Simulation summary

crystal	space group	functional	average imaginary part of the interband relative permittivity (800–2500 nm)
Zn2Ca2Ge	C2/m, No. 12	DFT-r2SCAN	23
AlNiLaN	P4/nmm, No. 129	DFT-r2SCAN	11
GaIr4Ta3	Pmmm, No. 47	DFT-r2SCAN	25
TmNiAl4	Cmcm	DFT-r2SCAN	38
AlTaHf2	P4/mmm, No. 123	DFT-r2SCAN	23
Pd4Mg3Ca	P4/mmm, No. 123	DFT-r2SCAN	38
CoTi2P	P21/m, No. 11	DFT-r2SCAN	36
GaCo3Hf2	P63/mmc, No. 194	DFT-r2SCAN	52
V2CSe2	R-3m, No. 166	r2SCAN+rVV10	20
Al2GaY	Cmcm, No. 63	DFT-r2SCAN	32
Zn4RuHf5	P4/mmm, No. 123	DFT-r2SCAN	30
YAgAs2	Pnma	DFT-r2SCAN	16
PtIrYSi2	P4/nmm, No. 129	DFT-r2SCAN	25
SrZn2Bi2	I4/mmm	r2SCAN+rVV10	12
RhCu2SeS2	C2/m, No. 12	DFT-r2SCAN	17
SnAuYb	Imm2, No. 44	DFT-r2SCAN	35